| Crystal | Symmetry | Method | Atomisation energy per atom calculated with AFQMC [eV/atom] | Correlation share of E_coh [%] |
|---|---|---|---|---|
| tetragonal Sr3Al2O6 | No. 139 | AFQMC on cohesion (with the RPA's size correction) | 5.784 | 32 |
| tetragonal Ag2GaBS4 | No. 82 | AFQMC on cohesion (with the RPA's size correction) | 3.86 | 42 |
| LiSbS2 | C2/c | AFQMC on cohesion (with the RPA's size correction) | 3.378 | 52 |
| InAl3N4 | Cm | AFQMC on cohesion (with the RPA's size correction) | 5.27 | 39.3 |
| rhombohedral Ca2BiInO6 | No. 146 | AFQMC on cohesion (with the RPA's size correction) | 4.67 | 46 |
| KCaAsO4 | Cmcm | AFQMC on cohesion (with the RPA's size correction) | 4.724 | 41 |